Computed values

Crystal  Method  Remark  Result
cubic Mg$_2$GeO$_4$ (111)/trigonal MgBe$_2$N$_2$ (0001) interface  r2SCAN+rVV10  -  work of interfacial separation 1.67 J/m^2; closest atomic contact across the interface 1.64 Å; interface dipole -1.58 eV
cubic ZnSe (110)/orthorhombic LaScO$_3$ (100) interface  r2SCAN+rVV10  -  work of interfacial separation 1.18 J/m^2; closest atomic contact across the interface 1.95 Å; interface dipole 1.33 eV
Cr (110) in contact with Sc$_2$Si$_2$O$_7$ (111)  r2SCAN+rVV10  the interface didn't stay intact; this method failed a lab check: a work of adhesion's change between two substrates  work of separation (WoS) 1.64 J/m^2; metal–substrate work of adhesion W$_a$ (not exceeding 2σ_metal) 1.64 J/m^2; contact angle (CA) 118 deg
hexagonal Ti (0001)/cubic Al (111) interface  r2SCAN+rVV10  -  work of interfacial separation 3.63 J/m^2; closest atomic contact across the interface 2.59 Å; contact potential difference (CPD) 0.56 eV
orthorhombic Ru$_2$Si (001)/monoclinic La$_2$Si$_2$O$_7$ (011) interface  r2SCAN+rVV10  this method failed a lab check: work of separation  work of interfacial separation 0.956 J/m^2
orthorhombic Y$_3$TaO$_7$ (100)/rhombohedral CaCN$_2$ (01$\bar{1}$2) interface  r2SCAN+rVV10  -  work of interfacial separation 0.905 J/m^2; closest atomic contact across the interface 2.31 Å; interface dipole -0.508 eV
F-43m GaAs(110) on F-43m CdS(110)  r2SCAN+rVV10  -  work of interfacial separation 1.37 J/m^2; closest atomic contact across the interface 2.35 Å; interface dipole -0.0504 eV
cubic CaTe (100)/cubic PbTe (100) interface, coincidence cell 2  r2SCAN+rVV10  -  work of interfacial separation 0.370 J/m^2; closest atomic contact across the interface 3.33 Å; interface dipole -0.216 eV
orthorhombic LaAsTe (101)/cubic InP (100) interface  r2SCAN+rVV10  -  work of interfacial separation 0.586 J/m^2; closest atomic contact across the interface 2.89 Å; interface dipole -0.547 eV
trigonal MgBe$_2$N$_2$ (10$\bar{1}$1)/cubic CdS (100) interface  r2SCAN+rVV10  -  work of interfacial separation 0.658 J/m^2; closest atomic contact across the interface 2.35 Å; interface dipole -0.737 eV
cubic Ac (111)/orthorhombic YF$_3$ (101) interface  r2SCAN+rVV10  this method failed a lab check: work of separation  work of interfacial separation 0.78 J/m^2
Ru (0001) in contact with Ti-terminated Ti$_2$SC (0001)  r2SCAN+rVV10  -  work of separation (WoS) 5.29 J/m^2; metal–substrate work of adhesion W$_a$ (not exceeding 2σ_metal) 5.29 J/m^2; contact angle (CA) 51 deg; metal–substrate distance 2.28 Å
Pm-3m NdHg(100) on Pmc21 ScAlN2(010) [wurtzite (10-10)]  r2SCAN+rVV10  this method failed a lab check: work of separation  work of interfacial separation 2.19 J/m^2
Mo (110) in contact with VN (110)  r2SCAN+rVV10  -  work of separation (WoS) 4.44 J/m^2; metal–substrate work of adhesion W$_a$ (not exceeding 2σ_metal) 4.44 J/m^2; contact angle (CA) 72 deg; metal–substrate distance 1.64 Å
hexagonal C (0001)/trigonal SiTe$_2$ (0001) interface  r2SCAN+rVV10  -  work of interfacial separation 0.312 J/m^2; closest atomic contact across the interface 3.62 Å; contact potential difference (CPD) -0.645 eV
cubic Pd (110)/hexagonal InGaO$_3$ (11$\bar{2}$0) interface, coincidence cell 2  r2SCAN+rVV10  this method failed a lab check: work of separation  work of interfacial separation 1.73 J/m^2
cubic YSe (100)/monoclinic MoTe$_2$ (001) interface  r2SCAN+rVV10  -  work of interfacial separation 0.88 J/m^2; closest atomic contact across the interface 3.02 Å; contact potential difference (CPD) -2.07 eV
I4/mmm Pt2Si(101) on Fm-3m Au(100)  r2SCAN+rVV10  -  work of interfacial separation 2.25 J/m^2; closest atomic contact across the interface 2.57 Å; contact potential difference (CPD) -0.11 eV
cubic Co (111)/cubic K$_2$Se (111) interface  r2SCAN+rVV10  this method failed a lab check: work of separation  work of interfacial separation 0.57 J/m^2
cubic Mo (100)/hexagonal TiB$_2$ (10$\bar{1}$2) interface, coincidence cell 2  r2SCAN+rVV10  -  work of interfacial separation 5.61 J/m^2; closest atomic contact across the interface 2.33 Å; contact potential difference (CPD) 0.530 eV
Cd(0001) on WB(110) (α-MoB structure)  r2SCAN+rVV10  -  work of separation (WoS) 1.78 J/m^2; metal–substrate work of adhesion W$_a$ (not exceeding 2σ_metal) 0.92 J/m^2; contact angle (CA) 0 deg; metal–substrate distance 2.09 Å
tetragonal VNi$_3$ (101)/rhombohedral B$_6$As (10$\bar{1}$1) interface  r2SCAN+rVV10  this method failed a lab check: work of separation  work of interfacial separation 4.17 J/m^2
F-43m InP(110) on P63mc InN(11-20)  r2SCAN+rVV10  -  work of interfacial separation 1.19 J/m^2; closest atomic contact across the interface 1.73 Å; interface dipole 0.44 eV
cubic Na (110)/rhombohedral KErS$_2$ (10$\bar{1}$4) interface  r2SCAN+rVV10  this method failed a lab check: work of separation  work of interfacial separation 0.283 J/m^2
P-31m Ta2N(0001) on Cmcm SrSn(010)  r2SCAN+rVV10  -  work of interfacial separation 1.94 J/m^2; closest atomic contact across the interface 2.98 Å; contact potential difference (CPD) 3.03 eV
hexagonal Zr (0001)/hexagonal Mg (0001) interface  r2SCAN+rVV10  -  work of interfacial separation 2.24 J/m^2; closest atomic contact across the interface 2.96 Å; contact potential difference (CPD) 0.518 eV
cubic ZrN (100)/rhombohedral GaF$_3$ (11$\bar{2}$0) interface  r2SCAN+rVV10  this method failed a lab check: work of separation  work of interfacial separation 1.85 J/m^2
cubic SrZrO$_3$ (100)/tetragonal TeO$_2$ (101) interface  r2SCAN+rVV10  -  work of interfacial separation 1.28 J/m^2; closest atomic contact across the interface 2.00 Å; interface dipole -0.64 eV
cubic Sc$_4$C$_3$ (100)/tetragonal CaWO$_4$ (001) interface  r2SCAN+rVV10  -  work of interfacial separation 1.50 J/m^2; closest atomic contact across the interface 2.05 Å; interface dipole -0.202 eV
cubic Ag (111)/hexagonal Y$_5$Si$_3$ (0001) interface  r2SCAN+rVV10  -  work of interfacial separation 1.89 J/m^2; closest atomic contact across the interface 2.67 Å; contact potential difference (CPD) 2.17 eV
P63mc InN(10-10) on Fm-3m NaBr(100), fit 3  r2SCAN+rVV10  -  work of interfacial separation 0.506 J/m^2; closest atomic contact across the interface 2.50 Å; interface dipole 0.521 eV
Fe (110) in contact with polar orthorhombic hafnia-type HfO$_2$ (210)  r2SCAN+rVV10  this method failed a lab check: a work of adhesion's change between two substrates  work of separation (WoS) 1.77 J/m^2; metal–substrate work of adhesion W$_a$ (not exceeding 2σ_metal) 1.77 J/m^2; contact angle (CA) 112 deg